When monoclinic PrY3S6 (space group P2_1/m) is calculated with r2SCAN (remark: 4f levels left out), the formation energy relative to the convex hull is 0.0 meV atom⁻¹ and the crystallographic density Dx is 4.16 g/cm³.